First-principles data

Task: estimate the WC result for CrB-type tantalum monoboride (+0.8% isotropic strain within the (001) plane).
Answer: density of states within about 0.2 eV of the Fermi level 0.222 states/eV per atom and mean Fermi velocity 6.395 10⁵ m/s

Task: estimate the PBEsol result for full-Heusler MnCo2Si (-1.2% isotropic strain within the (001) plane).
Answer: density of states within about 0.2 eV of the Fermi level 0.298 states/eV per atom, mean Fermi velocity 5.221 10⁵ m/s, spin polarisation near the Fermi level 95.67 %, largest spin moment on one atom 2.824 μB, energy relative to the unstrained cell 3.277 meV/atom and mean in-plane stress, positive in tension -3.991 GPa
Experiment gives unstrained MnCo2Si (Heusler, Fm-3m) an ordered moment of 3.57 μB (for Mn).

Q: What does vdW-DF2 give for TiMoSi2C4 [P3m1] (at 8 GPa)?
A: The density of states within about 0.2 eV of the Fermi level is 0.247 states/eV per atom.

Task: estimate the LDA result for cubic Ta3Ni [Pm-3n].
Answer: density of states within about 0.2 eV of the Fermi level 0.975 states/eV per atom

Task: estimate the HSE06 result for MgY3C [Pm-3m] (+3% uniaxial strain along [110]).
Answer: density of states within about 0.2 eV of the Fermi level 0.900 states/eV per atom, energy relative to the unstrained cell 7.689 meV/atom and uniaxial stress, positive in tension 3.143 GPa

Q: What does PBEsol give for rhombohedral CdSn2As2 [R-3m] (shear strain of +4.5% between the [11-20] and [1-100] directions)?
A: The density of states within about 0.2 eV of the Fermi level is 0.283 states/eV per atom, the energy relative to the unstrained cell is 4.475 meV/atom and the shear stress is 1.354 GPa.

Task: estimate the PBEsol result for Nb [Fddd].
Answer: density of states within about 0.2 eV of the Fermi level 1.106 states/eV per atom and mean Fermi velocity 5.639 10⁵ m/s

Task: estimate the rSCAN result for tetragonal TiAuAg2 [I4/mmm] (constrained to the ScAuAg2 lattice).
Answer: density of states within about 0.2 eV of the Fermi level 0.791 states/eV per atom, mean Fermi velocity 3.254 10⁵ m/s, spin polarisation near the Fermi level 50.89 % and largest spin moment on one atom 1.050 μB

Task: estimate the r²SCAN result for the CrB-type strontium monogermanide (001) surface (thickness t = 10.3 Å).
Answer: density of states within about 0.2 eV of the Fermi level 0.329 states/eV per atom

Q: What does r2SCAN+SOC give for tetragonal NbMo4Pt2Al [P-4m2]?
A: The density of states within about 0.2 eV of the Fermi level is 0.764 states/eV per atom.

Task: estimate the rSCAN result for tetragonal BaMnSi [P4/nmm].
Answer: density of states within about 0.2 eV of the Fermi level 0.730 states/eV per atom, spin polarisation near the Fermi level -22.51 % and largest spin moment on one atom 3.720 μB

Task: estimate the r²SCAN result for monoclinic Sc3Zr2Co2 [C2/m].
Answer: density of states within about 0.2 eV of the Fermi level 0.964 states/eV per atom

Task: estimate the PBEsol result for orthorhombic CaSr2PdO5 [Immm] (constrained to the BaSr2PdO5 lattice).
Answer: density of states within about 0.2 eV of the Fermi level 0.416 states/eV per atom

Q: What does AM05+U give for trigonal RbMoSeO6 [P312] (uniaxial [11-20] strain of +2%)?
A: The density of states within about 0.2 eV of the Fermi level is 0.193 states/eV per atom.

Q: What does r2SCAN+SOC give for monoclinic BaSbAs [P2_1/m] (remark: doubtful)?
A: The density of states within about 0.2 eV of the Fermi level is 0.293 states/eV per atom.

Task: estimate the WC result for MoCo2B4 [Immm].
Answer: density of states within about 0.2 eV of the Fermi level 0.262 states/eV per atom

Task: estimate the PBEsol+SOC result for tetragonal NdSb2O4Cl [P4/mmm].
Answer: density of states within about 0.2 eV of the Fermi level 0.688 states/eV per atom, largest spin moment on one atom 2.745 μB and largest orbital moment on one atom, in size 1.861 μB

Task: estimate the r2SCAN+SOC result for the orthorhombic Ta5W (010) surface [Cmmm] (thickness t = 13.8 Å).
Answer: density of states within about 0.2 eV of the Fermi level 1.209 states/eV per atom

Task: estimate the HSE06 result for Cu4AgAl5 [P4/mmm] (+1.2% uniaxial strain along [110]).
Answer: density of states within about 0.2 eV of the Fermi level 0.254 states/eV per atom, energy relative to the unstrained cell 1.020 meV/atom and uniaxial stress, positive in tension 1.902 GPa

Task: estimate the r²SCAN result for hexagonal VPdGa [P-62m].
Answer: density of states within about 0.2 eV of the Fermi level 0.852 states/eV per atom, spin polarisation near the Fermi level 60.16 % and largest spin moment on one atom 1.858 μB

Q: What does MS2 give for tetragonal BaAuIn3 [I4mm] (-2% isotropic strain within the (110) plane)?
A: The density of states within about 0.2 eV of the Fermi level is 0.401 states/eV per atom.

Q: What does r²SCAN give for hexagonal ordered Ag2PtIn0.5Al0.5 [P-6m2] (remark: doubtful)?
A: The density of states within about 0.2 eV of the Fermi level is 0.402 states/eV per atom.

Task: estimate the WC result for tetragonal ordered VNiGe0.5Si0.5 [P4mm].
Answer: density of states within about 0.2 eV of the Fermi level 0.976 states/eV per atom

Task: estimate the PBEsol result for rhombohedral HfV2C2 [R-3m] (uniaxial [11-20] strain of +3%).
Answer: density of states within about 0.2 eV of the Fermi level 0.455 states/eV per atom, energy relative to the unstrained cell 10.91 meV/atom and uniaxial stress, positive in tension 10.21 GPa